Simulation summary

DFT-r2SCAN gives the (001) surface plane of tetragonal SrPt₂Ge₂ (P4/nmm) (outermost layer a half layer of Sr, subsurface Pt) a WF of 2.15 eV.